Calculated properties

r2SCAN run on Al2Ga4La3 [C2/m] finished: absorption cross section per particle volume (C_abs/V) for a small sphere immersed in water, 400 to 700 nm = 14 μm²/μm³, absorption cross section per particle volume (C_abs/V) for a small sphere immersed in water, 700 to 1350 nm = 5.1 μm²/μm³
r2SCAN run on Be15LiC8 [F-43m] finished: density ρ = 2.41 g/cm^3, cohesion energy = 5.20 eV per atom, DOS at E_F = 0.096 per eV per atom
r2SCAN run on IrLaSr2O6 [C2/m] finished: elastic constant C11 = 205 GPa, elastic constant C12 = 77.8 GPa, elastic constant C13 = 111 GPa, elastic constant C22 = 193 GPa, elastic constant C23 = 112 GPa, elastic constant C33 = 199 GPa
r2SCAN run on Ca5TaN5 [Pbcm], at 600 K finished: phonon thermal conductivity along the a axis = 2.1 W/m·K, κ_lat (b axis) = 2.1 W/m·K, LTC along the c-axis = 2.7 W/m·K
r2SCAN+rVV10 run on ReTe2 (rhenium ditelluride) [P-1] finished: E_hull = 57 meV per atom, cohesion energy = 4.44 eV per atom, density ρ = 9.47 g/cm^3, ΔH_f (incl. SOC) = -0.075 eV per atom [lab value: ReTe2 (orthorhombic, Pbca): density 9.712 g/cm³ (X-ray density)]
r2SCAN run on GaReSi [P4/nmm], at 600 K finished: phonon thermal conductivity along the a axis = 8.0 W/m·K, κ_lat (b axis) = 8.0 W/m·K, LTC along the c-axis = 5.2 W/m·K
r2SCAN run on WTi [Fd-3m], Mn at infinite dilution (remark: it replaces Ti) finished: E_sol at the solubility limit = 0.21 eV, relaxation volume ΔV_rel = -3.8 Å³ per solute atom, impurity magnetic moment = -3.2 Bohr magnetons
r2SCAN + spin-orbit coupling run on CrMg2CaN4 [Pmn21], conduction electrons finished: thermoelectric power (TEP) at 600 K with doping of 1e+18 per cubic centimetre = -788 uV/K, thermoelectric power (TEP) at 600 K with doping of 1e+19 per cubic centimetre = -590 uV/K, thermoelectric power (TEP) at 600 K with doping of 1e+20 per cubic centimetre = -392 uV/K, thermoelectric power (TEP) at 600 K with doping of 1e+21 per cubic centimetre = -195 uV/K
r2SCAN run on MoTa [Fd-3m] finished: elastic stiffness constant C44 = 42.80 GPa, VRH Poisson's ratio = 0.385, polycrystalline longitudinal sound velocity = 4.799 km/s, polycrystalline transverse sound velocity = 2.076 km/s, elastic-constant Debye temperature T_D = 273.0 K
HSE06 run on Mg2Ca7N6 [C2/m] finished: electronic contribution to the dielectric constant = 5.29, refractive index n = 2.30, Δn = 0.144, sub-bandgap reflectance = 0.155, optical polarizability = 34.2 Å³ per formula unit
r2SCAN run on Nb2Ti2La2Ba3O15 [P-3m1] finished: Nb–O nearest-neighbor distance = 1.87 Å, Ti–O nearest-neighbor distance = 1.95 Å, La–O nearest-neighbor distance = 2.52 Å, Ba–O nearest-neighbor distance = 2.78 Å
MEAM (force field) run on CoCr8 [I4/mmm], +3% biaxial strain in the (001) plane finished: E(ε) − E(0) = 20.12 meV per atom, avg. in-plane stress (+ = tension) = 8.563 GPa